Computed values

InGa2Al2As5 in #119 was studied in PBEsol0, where its unit cell volume equals 466.8 Å³ and its number of atoms in the cell equals 20.